Computed values

| Formula | Space group | Functional | Result |
|---|---|---|---|
| Na2CuNbS4 | P-42m | r2SCAN meta-GGA | energy relative to competing phases 39 meV atom⁻¹ |
| Cs2Co2O5 | C2/m | r²SCAN+U | energy relative to competing phases 67 meV atom⁻¹ |
| CsAu2F7 | P1 | r2SCAN meta-GGA | energy relative to competing phases 22 meV atom⁻¹ |
| Ba3SiO3 | P4/nbm | r2SCAN meta-GGA | energy relative to competing phases 26 meV atom⁻¹ |
| Pb2CoVO5 | Pnma | r²SCAN+U | energy relative to competing phases 98 meV atom⁻¹ |
| Ti3Fe2Al3 | P4/mmm | DFT (PBE) | energy relative to competing phases 23 meV atom⁻¹ |
| LiYTe2 | P3m1 | r²SCAN+rVV10 | energy relative to competing phases 29 meV atom⁻¹ |
| TmMn4Ge2 | P42/mnm | r2SCAN meta-GGA | energy relative to competing phases -40 meV atom⁻¹; total density of states (TDOS) at EF 0.49 per eV per atom |
| Ti2NbAs3 | P63/mmc | r2SCAN meta-GGA | energy relative to competing phases 57 meV atom⁻¹ |
| CuSi2O5 | Cmc21 | r²SCAN+rVV10 | energy relative to competing phases 62 meV atom⁻¹ |
| HfN | P63/mmc | r2SCAN meta-GGA | energy relative to competing phases -61 meV atom⁻¹; total density of states (TDOS) at EF 0.10 per eV per atom |
| Lu3SeSF5 | P63mc | r²SCAN+rVV10 | energy relative to competing phases 50 meV atom⁻¹; crystal binding energy relative to isolated atoms 6.05 eV per atom |